BiIn3S6 [P21/m] was studied in r²SCAN+rVV10, where its gravimetric heat capacity at constant volume (298 K) equals 0.310 kJ/(kg K).
CuAlHfS4 [Imma] was studied in DFT (r2SCAN), where its gravimetric heat capacity at constant volume (298 K) equals 0.393 kJ/(kg K).
CaCuP2O7 [P21/c] was studied in DFT (r2SCAN), where its gravimetric heat capacity at constant volume (298 K) equals 0.652 kJ/(kg K).
Within DFT (r2SCAN), LaCuS2 [P21/c] is found to have a gravimetric heat capacity at constant volume (298 K) of 0.350 kJ/(kg K).